DFT results

Ca<sub>3</sub>B<sub>2</sub>S<sub>6</sub> [C2/c] by r2SCAN meta-GGA => mean Bader atomic volume of calcium 13.6 Å3, mean Bader atomic volume of boron 4.2 Å3, mean Bader atomic volume of sulfur 29.8 Å3
PuRbCl<sub>6</sub> [P-31c] by r2SCAN+U => avg. Bader charge (Rb) 0.91 e, avg. Bader charge (Pu) 2.31 e, avg. Bader charge (Cl) -0.54 e
NpCrSr<sub>2</sub>O<sub>6</sub> [P-1] by r2SCAN+U => bandgap calculated with spin–orbit coupling (SOC) 1.33 eV
La<sub>0.75</sub>Sr<sub>0.25</sub>Pd<sub>2</sub>Ge<sub>2</sub> [I4/mmm], randomly substituted solid solution by r2SCAN meta-GGA => E<sub>f</sub> -0.84 eV atom⁻¹
ordered Sr<sub>0.5</sub>Ca<sub>0.5</sub>Br [R-3m] by PET-MAD-S 1.6 (machine-learned potential) => minimum optical phonon frequency ω<sub>min</sub> at the Γ point (imaginary modes negative) 47.14 cm-1
Mn<sub>3</sub>YBa<sub>4</sub>O<sub>12</sub> [R-3m], 600 K by r2SCAN+U => lattice thermal conductivity 1.2 W/m·K, k<sub>L</sub> (no isotope scattering) 1.2 W/m·K, lattice thermal conductivity of a polycrystal with 100 nm grains 1.2 W/m·K, lattice contribution to the thermal diffusivity 0.43 mm²/s, C<sub>V</sub> per unit volume 2.81 MJ/(m³ K), anharmonic phonon line width in % of frequency (heat-capacity-weighted average) 5.2
Ta<sub>7</sub>YO<sub>19</sub> [P-6c2] by r2SCAN meta-GGA => magnetization M 0.00 μ_B/atom
half-Heusler PbNiTi by r2SCAN meta-GGA => minimum Ni–Pb interatomic distance 2.60 Å, minimum Ti–Ni interatomic distance 2.60 Å
FeHfGe [P4/nmm], (001) facet, 12.4 Å slab by GGA-PBEsol => work function Φ 3.53 eV
HgIn2Te4 [I-42m] by PBE0 => calculated smallest valence-to-conduction band separation at the same k-point 1.80 eV; vs expt.: band gap 0.9 eV (defect stannite, single crystal, 300 K, direct, E perpendicular to c, electroreflectance)
RbIrP<sub>2</sub>O<sub>8</sub> [R-3] by r2SCAN meta-GGA => E<sub>f</sub> -1.89 eV atom⁻¹
Ca2LaMn2O7 [I4/mmm] by r2SCAN+U => volume magnetization μ<sub>0M</sub> 0.58 T, spin polarization at the Fermi level 100 %